Ba3ZnO4 (R3m) | r2SCAN | total magnetic moment per formula unit 0.00 μB
LiMg$_2$Fe$_3$O$_{10}$B$_2$ (Pbam) | r2SCAN+U | magnetic moment per formula unit 0.00 μB
WLiNaO$_4$ (P4$_1$22) | r2SCAN | magnetic moment per formula unit 0.00 μB
PbF$_2$ (P4/nmm) | HSE06 | net magnetisation 0.00 μB per formula unit
PtRuSr$_8$O$_{12}$ (R$\bar{3}$) | PBEsol (remark: another spin order may be lower) | net moment 2.00 μB/formula unit
Al$_2$Ga$_2$SeS$_5$ (Pc) | optB86b-vdW | net moment per formula unit 0.00 μB
ZnInGa2As3Te (Pmn21) | r2SCAN+rVV10 | net moment per formula unit 0.00 μB
Y$_4$As$_3$ (R$\bar{3}$m) | r2SCAN+rVV10 | total spin moment 0.00 μB/formula unit
ZnCu$_2$CrN (P4/mmm) | LDA (remark: another spin order may be lower) | magnetic moment 1.20 μB per formula unit
rhombohedral MgTiSb2O6 (R3, no. 146) | r2SCAN+rVV10 | magnetic moment per formula unit 0.00 μB
Cr$_{23}$C$_6$ (Fm$\bar{3}$m) | vdW-DF2 | net moment 0.00 μB/formula unit
TaMnBa$_2$O$_6$ (C2/c) | r2SCAN+U | total spin moment per formula unit 0.00 μB